Calculated properties

CoFeZn in P63/mmc, hexagonal, in the FeCoSi lattice by DFT-r2SCAN → mean distance to the closest neighbouring atom 2.341 Å, mean bond length between the Zn site and its 11 nearest neighbours 2.483 Å